{"formula": "fcc Pt(111)/tetragonal RbAgO(110) interface", "xc": "r²SCAN+rVV10", "remark": "this method failed a lab check: work of separation", "ideal work of separation [J/m²]": 0.858}
{"formula": "NiTi2O5", "sg": "Cmcm", "xc": "HSE", "average volume per atom [A^3/atom]": 11}
{"formula": "HfSiGe2O8", "sg": "Cmm2", "xc": "GGA-PBEsol", "average volume per atom [A^3/atom]": 10}
{"formula": "a-Hf0.58La0.34Sr0.08Ox", "xc": "r²SCAN+rVV10", "remark": "a learned potential made the glass", "harmonic c_V at 100 K [J g⁻¹ K⁻¹]": 0.138, "harmonic c_V at 150 K [J g⁻¹ K⁻¹]": 0.197, "harmonic c_V at 200 K [J g⁻¹ K⁻¹]": 0.241, "harmonic c_V at 250 K [J g⁻¹ K⁻¹]": 0.272, "harmonic c_V at 300 K [J g⁻¹ K⁻¹]": 0.294, "harmonic c_V at 400 K [J g⁻¹ K⁻¹]": 0.322}
{"formula": "Zr3O", "sg": "P6322", "case": "absolute temperature 300 K", "xc": "r²SCAN", "frequency at which the normalised accumulated lattice thermal conductivity reaches 50% [cm⁻¹]": 88, "frequency at which the normalised accumulated lattice thermal conductivity reaches 90% [cm⁻¹]": 152}
{"formula": "Mg3RhGa2", "sg": "Immm", "case": "(001) surface, slab thickness = 7.7 Å", "xc": "WC", "density of states within about 0.2 eV of the Fermi energy [states/eV per atom]": 0.527}
{"formula": "Li2Cr(AsO4)(CO3)", "sg": "P21/m", "xc": "r²SCAN+U shifted to the HSE06 gap", "static index of refraction (electronic only)": 1.71, "ε_inf": 2.91, "589 nm refractive index": 1.73, "optical anisotropy Δn in the long-wavelength limit": 0.111, "589 nm birefringence": 0.118, "Abbe number": 44}
{"formula": "Pd2ScO4", "sg": "I41/a", "xc": "r²SCAN", "wavelength of the reflectance dip [nm]": 650, "reflectance at the dip [%]": 20}
{"formula": "SiAs2", "sg": "C2/m", "xc": "r²SCAN+rVV10", "distance between the nearest silicon and arsenic atoms [angstrom]": 2.38}
{"formula": "Ca3AgIn3Sn2", "sg": "P-62m", "xc": "r²SCAN", "spectral reflectance R(λ) at 450 nm [%]": 54, "spectral reflectance R(λ) at 550 nm [%]": 61, "spectral reflectance R(λ) at 633 nm [%]": 65, "spectral reflectance R(λ) at 650 nm [%]": 65}
{"formula": "RbNaCeO3", "sg": "P21/m", "xc": "HSE", "calculated min. direct gap [eV]": 4.20, "calculated band gap with SOC [eV]": 4.07}
{"formula": "ScCu4Ga2", "sg": "R-3m", "xc": "r²SCAN", "calculated bandgap [eV]": 0.0}
{"formula": "La2Ru2GeSi", "sg": "P4mm", "xc": "r²SCAN", "average volume per atom [A^3/atom]": 22}
{"formula": "PbYbF5", "sg": "C2/c", "xc": "HSE", "calculated min. direct gap [eV]": 5.31}
{"formula": "ordered MoSe0.5S1.5", "sg": "P-6m2", "case": "sulfur vacancy (V_S), 2g site at (0, 0, 0.31), under growth conditions most favorable to the defect", "xc": "r²SCAN+rVV10 with HSE06 band edges", "defect formation energy at the valence band maximum (q = 0) [eV]": 1.78, "defect formation energy at the valence band maximum (q = -1) [eV]": 2.66, "defect formation energy at the valence band maximum (q = -2) [eV]": 3.55}
{"formula": "Sc2AuZn", "sg": "Fm-3m", "xc": "r²SCAN", "Sc 3d PDOS at E_F (states/eV/Sc atom)": 0.82, "Au 5d PDOS at E_F (states/eV/Au atom)": 0.11, "Zn 3d PDOS at E_F (states/eV/Zn atom)": 0.010}
{"formula": "TiCoGe", "sg": "Pnma", "xc": "r²SCAN", "net magnetization [μB/atom]": 0.3}
{"formula": "La2Pt4In3Ge", "sg": "P-4m2", "xc": "r²SCAN", "absolute value of eQV_zz/h at the germanium nucleus [MHz]": 15.2, "highest-frequency Ge NQR line [MHz]": 2.53}
{"formula": "Mg2Ni9O13", "sg": "C2/m", "xc": "r²SCAN+U", "distance between the nearest nickel and oxygen atoms [angstrom]": 1.90, "distance between the nearest magnesium and oxygen atoms [angstrom]": 2.03}
{"formula": "Cr2O3 (chromium sesquioxide)", "sg": "P6322", "xc": "the RPA on the spins' coupling (on r²SCAN+U's orbitals)", "RPA energy difference ΔE = E(AFM) − E(FM) [meV per magnetic atom]": -97}
{"formula": "Ni2MoS5", "sg": "P2/m", "xc": "r²SCAN+rVV10", "remark": "the magnetic order is undecided", "maximum local magnetic moment [Bohr magnetons]": 0.45, "saturation magnetization [T]": 0.00, "magnitude of the spin polarisation of the Fermi-level density of states [%]": 0.00, "energy of the lowest non-ferromagnetic order relative to the ferromagnetic state [meV per magnetic atom]": -2}
{"formula": "Rh2PtCu3", "sg": "Amm2", "case": "strained +4.5% in shear between [100] and [010]", "xc": "GGA-PBEsol", "lowest optical-branch frequency at the BZ center (negative for an imaginary mode) [cm⁻¹]": 117.5}
{"formula": "YFeRu", "sg": "Imma", "xc": "r²SCAN", "spectral reflectance R(λ) at 450 nm [%]": 57, "spectral reflectance R(λ) at 550 nm [%]": 59, "spectral reflectance R(λ) at 633 nm [%]": 60, "spectral reflectance R(λ) at 650 nm [%]": 61}
{"formula": "Ba3Ir3In", "sg": "Cmcm", "xc": "r²SCAN", "Ba 5d PDOS at E_F (states/eV/Ba atom)": 0.28, "Ir 5d PDOS at E_F (states/eV/Ir atom)": 0.70, "In 5s PDOS at E_F (states/eV/In atom)": 0.033, "In 5p PDOS at E_F (states/eV/In atom)": 0.28}